Computed values

When electrons in NiAs-type MgTe in P63/mmc is calculated with r2SCAN+SOC, the maximum PF/τ at 300 K is 4.6 ×10¹⁰ W/(m K² s), the maximum PF/τ at 600 K is 13 ×10¹⁰ W/(m K² s) and the maximum PF/τ at 900 K is 23 ×10¹⁰ W/(m K² s).